First-principles data

Y<sub>2</sub>O<sub>2</sub>(O<sub>2</sub>) (C2/m, monoclinic) / r²SCAN / vibrational entropy (50 K) 4.8 J/(mol K) / vibrational entropy (100 K) 22.8 J/(mol K) / vibrational entropy (200 K) 70.8 J/(mol K) / vibrational entropy (298 K) 113.4 J/(mol K) / vibrational entropy (600 K) 204.6 J/(mol K) / vibrational entropy (1000 K) 277.8 J/(mol K)
AgSbS (Pnma) / r²SCAN+rVV10 / isochoric heat capacity (50 K) 33.9 J/(mol K) / isochoric heat capacity (100 K) 52.2 J/(mol K) / isochoric heat capacity (200 K) 66.6 J/(mol K) / isochoric heat capacity (298 K) 70.8 J/(mol K) / isochoric heat capacity (600 K) 73.8 J/(mol K) / isochoric heat capacity (1000 K) 74.4 J/(mol K)
V<sub>4</sub>GaSnN<sub>2</sub> (P-6m2, hexagonal) / r²SCAN / energy above hull 89 meV/atom / cohesive energy 5.05 eV/atom / states at Fermi level 0.51 per eV per atom / unenhanced Sommerfeld coefficient 9.52 mJ/(mol K²) / density 6.80 g/cm³ / formation energy with spin-orbit coupling -0.756 eV/atom
YTiSi (P4/nmm, tetragonal) / PBEsol+DMFT / electronic heat capacity coefficient γ 9.255 mJ/(mol K²)
Cu6InO8 (Fm-3m) / r²SCAN, harmonic / vibrational entropy at 298 K by r2SCAN 290 J/(mol K) / highest phonon at Γ without the LO shift by r2SCAN 591 cm⁻¹ / most imaginary phonon (negative, or 0 if there is none) by r2SCAN 0 cm⁻¹ / lowest optical phonon at Γ (negative if imaginary) by r2SCAN 122 cm⁻¹ / mean phonon frequency by r2SCAN 344 cm⁻¹ / zero-point energy by r2SCAN 64.0 meV per atom
W<sub>4</sub>Nb<sub>3</sub> (R-3m, rhombohedral) / PBEsol+DMFT / electronic heat capacity coefficient γ 7.651 mJ/(mol K²)
wurtzite GaSb (P63mc) / PBEsol / lowest optical phonon at the zone centre (negative if imaginary) 37.85 cm⁻¹ / mean linear thermal expansion coefficient at 300 K 6.068 10⁻⁶/K / thermal expansion coefficient across the c axis at 300 K 5.758 10⁻⁶/K / thermal expansion coefficient along the c axis at 300 K 6.687 10⁻⁶/K / mean Grüneisen parameter at 300 K 0.679 / heat capacity at constant pressure at 300 K 47.76 J/(mol K) [observed: GaSb (F-43m): Grüneisen parameter = 0.75 (high-temperature value, thermal expansion), heat capacity = 48.5 J/(mol K) (298.15 K); GaSb (cubic, F-43m): linear thermal expansion coefficient = 6.1 10⁻⁶/K (single crystal, 300 K); GaSb (zincblende, F-43m): linear thermal expansion coefficient = 6.02 10⁻⁶/K (300 K), linear thermal expansion coefficient = 6.9 10⁻⁶/K (300 K)]
non-crystalline Ga–Sb–Te (23 at.% Ga, 7 at.% Sb and 70 at.% Te) / r²SCAN+rVV10 (remark: a learned potential made the glass) / vibrational entropy at 300 K 5.63 k_B per atom / zero-point energy 20.0 meV/atom
ordered Ta<sub>0.5</sub>Nb<sub>0.5</sub>W (Fm-3m, cubic) / r²SCAN / lowest optical phonon at the zone centre (negative if imaginary) 153.4 cm⁻¹ / mean linear thermal expansion coefficient at 300 K 5.432 10⁻⁶/K / mean Grüneisen parameter at 300 K 1.718 / heat capacity at constant pressure at 300 K 48.64 J/(mol K) / entropy at 298.15 K 66.96 J/(mol K)
alpha-rhombohedral B, at 10 GPa / r²SCAN / lowest optical phonon at the zone centre (negative if imaginary) 506.1 cm⁻¹ / mean linear thermal expansion coefficient at 300 K 2.796 10⁻⁶/K / thermal expansion coefficient across the c axis at 300 K 3.003 10⁻⁶/K / thermal expansion coefficient along the c axis at 300 K 2.382 10⁻⁶/K / mean Grüneisen parameter at 300 K 0.863 / heat capacity at constant pressure at 300 K 10.26 J/(mol K) [observed: B (phase not stated) at ambient pressure: linear thermal expansion coefficient = 5 10⁻⁶/K (296 K, boron fibre, density 2.4 g/cm3), linear thermal expansion coefficient = 4.8 10⁻⁶/K (polycrystal, 298 to 573 K); B (β, R-3m) at ambient pressure: heat capacity = 11 J/(mol K) (298 K); B (β, rhombohedral, R-3m) at ambient pressure: Grüneisen parameter = 1 (high-temperature value, thermal expansion)]
Ag<sub>4</sub>InGa<sub>2</sub> (P1, triclinic) / r²SCAN / energy above hull 61 meV/atom / cohesive energy 2.77 eV/atom / states at Fermi level 0.27 per eV per atom / unenhanced Sommerfeld coefficient 4.41 mJ/(mol K²) / density 8.91 g/cm³
HfVSi (P4/nmm) / r²SCAN, harmonic / ratio of the lowest phonon gap's upper edge to its lower (1 if there is no gap) by r2SCAN 1.08 / zero-point energy by r2SCAN 45.6 meV per atom / vibrational entropy at 298 K by r2SCAN 76.2 J/(mol K)
MnRh (Pm-3m, cubic) / r²SCAN / isochoric heat capacity (50 K) 12.2 J/(mol K) / isochoric heat capacity (100 K) 30.4 J/(mol K) / isochoric heat capacity (200 K) 43.4 J/(mol K) / isochoric heat capacity (298 K) 46.8 J/(mol K) / isochoric heat capacity (600 K) 49.0 J/(mol K) / isochoric heat capacity (1000 K) 49.6 J/(mol K)
SrPtAs<sub>2</sub> (Cmcm, orthorhombic) / r²SCAN / energy above hull 66 meV/atom / cohesive energy 4.22 eV/atom / states at Fermi level 0.29 per eV per atom / unenhanced Sommerfeld coefficient 2.72 mJ/(mol K²) / density 8.13 g/cm³ / formation energy with spin-orbit coupling -0.907 eV/atom
Ca<sub>4</sub>CuZn (P4/mmm, tetragonal) / r²SCAN / energy above hull 40 meV/atom / cohesive energy 2.37 eV/atom / states at Fermi level 0.74 per eV per atom / unenhanced Sommerfeld coefficient 10.50 mJ/(mol K²) / density 2.72 g/cm³
VMo3 (Fm-3m) / PET-OMAD-S (machine-learned potential) / mean linear thermal expansion coefficient at 300 K 5.198 10⁻⁶/K / mean Grüneisen parameter at 300 K 1.449 / heat capacity at constant pressure at 300 K 92.28 J/(mol K) / entropy at 298.15 K 108.12 J/(mol K)
NbHgI<sub>4</sub> (C2/m, monoclinic) / PBEsol+DMFT / electronic heat capacity coefficient γ 13.386 mJ/(mol K²)
La3MnAlSe7 (P63) / r²SCAN+rVV10 / vibrational entropy (50 K) 61 J/(mol K) / vibrational entropy (100 K) 178 J/(mol K) / vibrational entropy (200 K) 348 J/(mol K) / vibrational entropy (298 K) 458 J/(mol K) / vibrational entropy (600 K) 662 J/(mol K) / vibrational entropy (1000 K) 815 J/(mol K)
HfB12 (Fm-3m), element: Hf / r²SCAN, harmonic, at constant volume / harmonic heat capacity at 298 K by r2SCAN 164 J/(mol K)
Zr3Ti2O5 (C2/m) / PBEsol+DMFT / electronic heat capacity coefficient γ 7.87 mJ/(mol K²)
BaPt<sub>2</sub>Ga<sub>2</sub> (P4/nmm, tetragonal) / r²SCAN / energy above hull 48 meV/atom / cohesive energy 4.69 eV/atom / states at Fermi level 0.48 per eV per atom / unenhanced Sommerfeld coefficient 5.70 mJ/(mol K²) / density 10.54 g/cm³ / formation energy with spin-orbit coupling -0.842 eV/atom
Sc<sub>6</sub>C<sub>2</sub>AsS<sub>3</sub> (C2/m, monoclinic) / r²SCAN / energy above hull 40 meV/atom / cohesive energy 5.89 eV/atom / states at Fermi level 0.19 per eV per atom / unenhanced Sommerfeld coefficient 5.3 mJ/(mol K²) / density 3.87 g/cm³
Chevrel-type CdMo<sub>6</sub>S<sub>8</sub> / r²SCAN / energy above hull 4 meV/atom / cohesive energy 4.69 eV/atom / states at Fermi level 0.61 per eV per atom / unenhanced Sommerfeld coefficient 21.4 mJ/(mol K²) / density 5.65 g/cm³
MgRhPdGe (F-43m, cubic) / r²SCAN / energy above hull 104 meV/atom / cohesive energy 4.32 eV/atom / states at Fermi level 0.65 per eV per atom / unenhanced Sommerfeld coefficient 6.12 mJ/(mol K²) / density 8.78 g/cm³